- BaCu2S2 in I4/mmm, (103) surface, ending in Cu over S, from the bulk band edges: r²SCAN E_vac − E_CBM 3.15 eV
- Gd3YO6(21-34) surface in R-3, GdO2 termination above Gd, from the bulk band edges: HSE06 E_vac − E_CBM 0.32 eV
- MgSiP2 in Pna21, (010) surface, ending in P over MgSi, from the bulk band edges: HSE06 E_vac − E_CBM 3.38 eV
- TiSn4S5Se5 in Cm, 2D sheet, 2 layers thick: HSE06+D3(BJ) (remark: doubtful) E_vac − E_CBM 5.50 eV
- In2GaP2Sb(1 0 0) surface in I-4m2, 10.5 Å thick film: PBEsol E_vac − E_CBM 4.22 eV
- BaSeF(1 1 0) surface in C2/m, Ba termination above F, from the bulk band edges: HSE06 E_vac − E_CBM 1.44 eV
- VOCl, sheet, +1.2% biaxial strain in its plane: r²SCAN E_vac − E_CBM 5.59 eV
- SrCrP2O7(1 0 0) surface in P2_1/c, Sr termination above O, from the bulk band edges: HSE06 E_vac − E_CBM -0.54 eV
- ordered Sn0.8Ge0.2S0.8Se1.2 in Cm, 2D sheet, 2 layers thick: r2SCAN+D3(BJ)-ATM E_vac − E_CBM 5.48 eV
- Y2P4O13(1 0 0) surface in C222_1, a half layer of O termination above 2 O (out of PO2), a half layer of Y2P2O4, P (out of PO2), a half layer of O and O, from the bulk band edges: HSE06 E_vac − E_CBM 1.82 eV
- MgHgS2 in Pna21, (100) surface, 10.6 Å film: TASK E_vac − E_CBM 3.50 eV
- BaPdCl4(0 1 0) surface in Pbcn, 12.4 Å thick film: HISS E_vac − E_CBM 3.57 eV
- KNdW2O8(1 1 0) surface in C2/m, O termination above O and KNdO2, from the bulk band edges: HSE06 (remark: 4f levels left out) E_vac − E_CBM 2.08 eV
- Sc2Si9B36C in Cm, (110) surface, ending in SiB2 over 2 B, from the bulk band edges: r²SCAN E_vac − E_CBM 4.59 eV
- PtSi3P2(2 0 -3) surface in P1, PtSi1.5P (out of PtSi2P) termination above SiP, from the bulk band edges: HSE06 E_vac − E_CBM 4.43 eV
- Ag2Cu(NO3)4(1 0 0) surface in P-1, a half layer of O termination above NO (out of NO3) and O, from the bulk band edges: r²SCAN E_vac − E_CBM 5.93 eV